PbSnS2 [No. 166]; PET-OMat-S (machine-learned potential); cell volume V (hexagonal axes) 312.0 Å³; number of atoms in the cell 12
ZnTiIrGa [No. 216]; DFT (r2SCAN); conventional cell volume 230.2 Å³; number of atoms in the cell 16